InHf4AsN2 [P-6m2, #187] / r2SCAN / spectral reflectance R(λ) at 450 nm: 51 % / spectral reflectance R(λ) at 550 nm: 52 % / spectral reflectance R(λ) at 633 nm: 52 % / spectral reflectance R(λ) at 650 nm: 52 %
IrSmSb [Pnma, #62] / r2SCAN / spectral reflectance R(λ) at 450 nm: 41 % / spectral reflectance R(λ) at 550 nm: 39 % / spectral reflectance R(λ) at 633 nm: 43 % / spectral reflectance R(λ) at 650 nm: 44 %
terbium bismuthide [Fm-3m, #225] / r2SCAN+rVV10 / spectral reflectance R(λ) at 450 nm: 41 % / spectral reflectance R(λ) at 550 nm: 41 % / spectral reflectance R(λ) at 633 nm: 41 % / spectral reflectance R(λ) at 650 nm: 41 %
CuPt4Sr2As3 [P-4m2, #115] / r2SCAN / spectral reflectance R(λ) at 450 nm: 46 % / spectral reflectance R(λ) at 550 nm: 47 % / spectral reflectance R(λ) at 633 nm: 48 % / spectral reflectance R(λ) at 650 nm: 47 %
Ca6Bi2ON [Fm-3m] / r2SCAN / spectral reflectance R(λ) at 450 nm: 32 % / spectral reflectance R(λ) at 550 nm: 23 % / spectral reflectance R(λ) at 633 nm: 16 % / spectral reflectance R(λ) at 650 nm: 14 %
Au3RuHf2 [P4mm, #99] / r2SCAN / spectral reflectance R(λ) at 450 nm: 50 % / spectral reflectance R(λ) at 550 nm: 48 % / spectral reflectance R(λ) at 633 nm: 45 % / spectral reflectance R(λ) at 650 nm: 45 %
La6SnSb [P4/mmm] / r2SCAN / spectral reflectance R(λ) at 450 nm: 43 % / spectral reflectance R(λ) at 550 nm: 59 % / spectral reflectance R(λ) at 633 nm: 66 % / spectral reflectance R(λ) at 650 nm: 64 %
InPd9Sc2 [P4/mmm, #123] / r2SCAN / spectral reflectance R(λ) at 450 nm: 67 % / spectral reflectance R(λ) at 550 nm: 60 % / spectral reflectance R(λ) at 633 nm: 54 % / spectral reflectance R(λ) at 650 nm: 53 %
In4AuPdSr2 [Amm2, #38] / r2SCAN / spectral reflectance R(λ) at 450 nm: 56 % / spectral reflectance R(λ) at 550 nm: 55 % / spectral reflectance R(λ) at 633 nm: 52 % / spectral reflectance R(λ) at 650 nm: 51 %
Cu2Ti3 [I4/mmm, #139] / r2SCAN / spectral reflectance R(λ) at 450 nm: 54 % / spectral reflectance R(λ) at 550 nm: 53 % / spectral reflectance R(λ) at 633 nm: 58 % / spectral reflectance R(λ) at 650 nm: 57 %
PdPt2Ge [Fmmm, #69] / r2SCAN / spectral reflectance R(λ) at 450 nm: 58 % / spectral reflectance R(λ) at 550 nm: 60 % / spectral reflectance R(λ) at 633 nm: 62 % / spectral reflectance R(λ) at 650 nm: 62 %
CdPd5 [Cmmm, #65] / r2SCAN / spectral reflectance R(λ) at 450 nm: 59 % / spectral reflectance R(λ) at 550 nm: 65 % / spectral reflectance R(λ) at 633 nm: 68 % / spectral reflectance R(λ) at 650 nm: 69 %
Mg4RhPdGe2 [P-6m2] / r2SCAN / spectral reflectance R(λ) at 450 nm: 47 % / spectral reflectance R(λ) at 550 nm: 54 % / spectral reflectance R(λ) at 633 nm: 56 % / spectral reflectance R(λ) at 650 nm: 56 %
iron distannide [Fm-3m, #225] / r2SCAN / spectral reflectance R(λ) at 450 nm: 62 % / spectral reflectance R(λ) at 550 nm: 57 % / spectral reflectance R(λ) at 633 nm: 57 % / spectral reflectance R(λ) at 650 nm: 57 %
Cr2DySi2 [I4/mmm, #139] / r2SCAN / spectral reflectance R(λ) at 450 nm: 41 % / spectral reflectance R(λ) at 550 nm: 51 % / spectral reflectance R(λ) at 633 nm: 54 % / spectral reflectance R(λ) at 650 nm: 52 %
Cu4Pd3Zr2 [C2/m, #12] / r2SCAN / spectral reflectance R(λ) at 450 nm: 53 % / spectral reflectance R(λ) at 550 nm: 50 % / spectral reflectance R(λ) at 633 nm: 50 % / spectral reflectance R(λ) at 650 nm: 50 %